Simulation summary

crystal, symmetry, case, method, remark, result
HgInPTe, "R3m, #160", using the HgInPSe cell parameters, r2SCAN meta-GGA, without LO-TO splitting, maximum zone-center phonon frequency (no LO-TO splitting) 323 cm^-1
MgBe2As2, "P-3m1, #164", -, r2SCAN + SOC, "The undoped crystal's own electrons and holes change the coefficient by 10 μV/K or more up to 10¹⁸ per cm³ at 900 K, and the second set's often at heavier doping and lower temperature too. Those values hang on the gap, and on giving electrons and holes the same relaxation time. r2SCAN usually makes a gap too narrow. HSE06 gives these bands a gap of 0.84 eV", intrinsic carrier concentration at 600 K 1.9e+16 cm⁻³; intrinsic carrier concentration at 900 K 4.3e+17 cm⁻³
NaCo(SO4)F·2H2O, "P2_1/m, #11", -, r2SCAN+U, -, O 2p orbital occupancy per atom 5.0; occupied O 2p band center relative to the valence band maximum -3.98 eV; F 2p orbital occupancy per atom 5.8; occupied F 2p band center relative to the valence band maximum -3.72 eV
Al2S2Se, "Immm, #71", -, DFT (PBEsol), -, transverse acoustic velocity v_T in polycrystalline form 3.724 km/s; Debye temperature (elastic) 459.3 K
Ti4VC4, "I4/m, #87", -, HSE06 hybrid DFT, -, DOS within ~0.2 eV of E_F 0.351 states/eV per atom
Zn3MnSe4(110) slab, "I-42m, #121", "outermost layer ZnMnSe2, subsurface Zn2Se2, from the bulk band edges", r2SCAN meta-GGA, -, surface ionization energy 5.72 eV
Cu2TiAl, "P6_3/mmc, #194", -, r2SCAN meta-GGA, -, plasma frequency 3.27 eV; Fermi velocity v_F (rms) 3.84 ×10⁵ m/s; bulk resistivity × electron mean free path 18.2 ×10⁻¹⁶ Ω m²; lowest plasma frequency ω_p 3.05 eV; maximum plasma energy ħω_p 3.66 eV; product of bulk resistivity and mean free path (ρ_0λ) along the optimal axis 13.9 ×10⁻¹⁶ Ω m²
MgMnSe2, "Cm, #8", -, r2SCAN meta-GGA, not the ground state, hole eff. mass (directional harmonic avg.) 0.466 m₀; maximum atom-resolved spin moment 4.503 Bohr magnetons
Rb2CoSe2, "Ibam, #72", -, r2SCAN+rVV10, -, convex hull distance ΔE_hull 0.0 meV atom⁻¹; cohesive energy (E_coh) 3.40 eV/atom; mass per unit volume 4.16 g cm⁻³
KHgRhCl6, P-31c, -, r2SCAN+rVV10, -, avg. Bader charge (K) 0.87 e; avg. Bader charge (Hg) 0.94 e; avg. Bader charge (Rh) 1.05 e; avg. Bader charge (Cl) -0.48 e
CaZn3Se3Te, R3m, -, AM05, doubtful: it includes the strain energy of another functional's geometry, heat of formation -0.79 eV/atom
BaBiO3, R3, "Pb substituting for Bi (site 2 of 2), 1 in 8", TASK, -, total magnetic moment per cell 0.999 Bohr magnetons; maximum atom-resolved spin moment 0.078 Bohr magnetons
Sn substituting for Si at the type-B CoSi2(111)/Si(111) interface, -, 1.95×10¹⁴ atoms/cm², r2SCAN meta-GGA, an idealized interface; this method failed its lab check, n-type SBH 0.43 eV; Φ_Bp 0.35 eV
Zr3RhPd2Al3, "P-62m, #189", -, r2SCAN meta-GGA, -, ρ × λ (worst axis) 45.7 ×10⁻¹⁶ Ω m²
HfNiGe2, "Pmn2_1, #31", biaxially strained by +3% in the (100) plane, SCAN, -, calculated electronic band gap 0.00 eV
Bi3Mo2SbO12, "P1, #1", -, "r2SCAN, without spin-orbit coupling, at 300 K", -, "electron effective mass for density of states calculations 2.74 m₀; m*_DOS,h 4.87 m₀"
V5Mn4Co, "P4/mmm, #123", -, r2SCAN + SOC, -, orbital moment μ_L of Co for spins parallel to the c axis 0.025 Bohr magnetons; orbital contribution to the Co magnetic moment with spins oriented along the a axis 0.028 Bohr magnetons
ThSbTe, "P4/nmm, #129", 121Sb Mössbauer spectrum, r2SCAN+rVV10, -, Sb Mössbauer shift δ (w.r.t. InSb) -0.56 mm/s; nuclear quadrupole coupling constant of antimony 11.65 mm/s; V_zz(Sb) -26.6 ×10²¹ V/m²; asymmetry parameter of the electric field gradient at Sb 0.00
TiTaCo, Fmmm, -, r2SCAN meta-GGA, -, Fermi-level DOS including spin-orbit effects 0.87 per eV per atom; spin-orbit-corrected cohesive energy E_coh 5.77 eV/atom
TaRh3, "P6_3/mmc, #194", using the TaCo3 cell parameters, SevenNet-0 (machine-learned potential), -, arithmetic mean of the Voigt and Reuss shear moduli 79.18 GPa; Young's modulus E in the Hill approximation 232.7 GPa; single-crystal elastic constant C11 1357 GPa; single-crystal elastic constant C12 1209 GPa; single-crystal elastic constant C13 1179 GPa; single-crystal elastic constant C33 1563 GPa
γ-B, -, Cu_{i} center, r2SCAN with HSE06 band edges, -, (1+/0) level relative to the valence band maximum 2.17 eV; (1+/0) level's depth below the conduction band minimum 0.04 eV
KLiGeCl4, "P2_1/m, #11", -, r2SCAN+rVV10 shifted to the HSE06 gap, -, optical absorption edge at 1 μm⁻¹ (direct transitions only) 4.21 eV; calculated optical absorption onset relative to E_g 0.00 eV; optical absorption edge at 10 μm⁻¹ (direct transitions only) 4.30 eV; absorption coefficient at 589 nm from direct transitions 0.00 per μm; theoretical maximum power conversion efficiency of a 0.5 μm thick solar cell from direct absorption 0.0 %
chalcopyrite MgSiAs2, "I-42d, #122", holes, PBEsol on HSE06 bands + SOC, -, DOS effective mass including valley degeneracy at 300 K 0.37 m₀; effective density of states N_eff at 300 K 0.55 ×10¹⁹ per cm³; modelled thermopower at 300 K for a carrier density of 1 × 10¹⁸ cm⁻³ 310 μV/K; modelled peak thermoelectric power factor at 300 K 11 μW/(cm K²); high-frequency dielectric constant ε_∞ 8.80; ε_s 11.1
Hf2MoCu, Fm-3m, -, r2SCAN meta-GGA, -, single-crystal elastic constant C44 72.37 GPa; Poisson's ratio (Voigt–Reuss–Hill average) 0.321; polycrystalline longitudinal elastic wave velocity v_l 4.430 km/s; transverse acoustic velocity v_T in polycrystalline form 2.275 km/s; Debye temperature (elastic) 293.1 K
half-Heusler YPtSb, -, "Vac_{Pt} center, optimal growth conditions for forming the defect", r2SCAN with HSE06 band edges, -, E_form at the VBM (q = 0) 0.46 eV
ordered Si0.5Sn0.5, "Pmm2, #25", -, M11, -, calculated width of the largest electronic gap close to E_F 5.148 eV; calculated energy separation between the highest filled and lowest empty states 5.148 eV
BiPdSbO6, "P-31c, #163", at 600 kelvin, r2SCAN meta-GGA, -, phonon frequency below which 50% of the heat is carried for a grain size of 100 nm 75 cm^-1; phonon frequency below which 90% of the heat is carried for a grain size of 100 nm 268 cm^-1
wurtzite GaN, P63mc, B on Ga's site next to Li on Ga's site, HSE06 hybrid DFT, shallow levels aren't counted, q_min (most negative stable charge) -2 e
CsBiMnSe3, "Cmcm, #63", -, r2SCAN+rVV10, -, energy offset ΔE to the next same-spin valence band 0.08 eV
Mn2NbGa, "P4/mmm, #123", -, r2SCAN + SOC, -, magnetocrystalline anisotropy constant 0.82 MJ/m³; magnetocrystalline anisotropy (MCA) 0.15 meV per magnetic atom; anisotropy field B_a 2.2 T; hardness parameter κ 1.10; BH_max limit 168 kJ/m³; spin magnetization 0.92 T
TiPdAuIn, "F-43m, #216", -, PET-OMat-S (machine-learned potential), -, lowest q = 0 optical phonon frequency ν_opt (minus sign if imaginary) 80.49 cm^-1
AgPuCl6, "R-3, #148", -, r2SCAN+rVV10, -, N_V (300 K) 2e+20 cm⁻³; energy offset ΔE to the next same-spin valence band 0.06 eV; absolute energy difference between the majority- and minority-spin VBMs 0.12 eV